[r²SCAN] NaCm(SO4)2 (No. 2): electrons per atom (filled shells, Cm 6d) = 1.1, band centre from the valence band top (filled shells, Cm 6d) = -4.31 eV, electrons per atom (filled shells, Cm 5f) = 7.1, band centre from the valence band top (filled shells, Cm 5f) = -0.65 eV, electrons per atom (filled shells, S 3p) = 1.2, band centre from the valence band top (filled shells, S 3p) = -6.39 eV
[r²SCAN] Zn2OS (No. 122), 300 K: lattice thermal conductivity = 21 W/(m K), isotopically pure lattice thermal conductivity = 22 W/(m K), lattice thermal conductivity in 100 nm grains = 8.2 W/(m K), lattice thermal diffusivity = 9.0 mm²/s, isochoric heat capacity = 2.34 MJ/(m³ K), heat capacity weighted anharmonic linewidth percent of frequency = 1.4
[r²SCAN+rVV10] Ba4TiP4 (P-43n), (110) surface, ending in Ba over P, Ba, BaP, TiP, Ba, P (out of BaP) and BaP, from the bulk band edges: surface electron affinity = 1.2 eV
[GGA-PBEsol] Ti6PdAu (No. 200): density of states within about 0.2 eV of the Fermi level = 1.171 states/eV per atom, shear modulus (Hill average) = 61.56 GPa, Young's modulus (Hill average) = 162.7 GPa, elastic constant C11 = 259.6 GPa, elastic constant C12 = 97.74 GPa, elastic constant C44 = 51.20 GPa